formula, space group, theory, remark, result
La2Cu2Ge, "C2/m, #12", r²SCAN, -, elastic constant (C44) 29.1 GPa; elastic constant (C55) 20.4 GPa; elastic constant (C66) 25.1 GPa; elastic constant (C15) -7.3 GPa; elastic constant (C25) 2.5 GPa; elastic constant (C35) -9.0 GPa
BaNb7O9(001) (P4/mmm)/NbBO4(110) (I4_1/amd) Schottky contact, -, r2SCAN+rVV10 with HSE06 band edges, this method failed a lab check: a barrier's change between two metals on one substrate, electron barrier 0.37 eV; hole barrier 3.93 eV
Ti3Co4In, "P4/mmm, #123", r²SCAN, -, magnetisation 0.32 T; spin polarisation at Fermi level 96 %
C16H11BrO, "Pc, #7", r2SCAN+rVV10, -, mean Bader charge (C) 0.03 e; mean Bader charge (H) 0.07 e; mean Bader charge (O) -1.21 e; mean Bader charge (Br) -0.09 e